We ran r²SCAN+D3(BJ) on PtSeTe [P3m1, No. 156] and found that its cell length a is 3.906 angstrom and its unit cell dimension c is 25.59 angstrom.